At the HSE06+BSE level, LaK2RbBr6 (R3) (+1% (0001) biaxial strain) (remark: doubtful) shows a binding energy of the lowest direct exciton of 2.017 eV, an energy of the lowest bright exciton of 3.758 eV and a refractive index at 589 nm with excitons of 1.800.
According to G0W0+BSE, t-zirconium oxide (+2% biaxial strain in (100), no Poisson relaxation) has a binding energy of the lowest direct exciton of 0.375 eV, an energy of the lowest bright exciton of 5.295 eV and a refractive index at 589 nm with excitons of 2.341. In experiments on ZrO2 (tetragonal, P42/nmc), the refractive index is 2.05 (film, visible region, approximate).
According to HSE06+BSE, CaO2 (C2/c) has a binding energy of the lowest direct exciton of 3.106 eV and an energy of the lowest bright exciton of 4.648 eV.
At the G0W0+BSE level, CsAgSnCl6 (P312) (+6.75% shear strain between [11-20] and [1-100]) shows a binding energy of the lowest direct exciton of 1.517 eV and a refractive index at 589 nm with excitons of 1.665.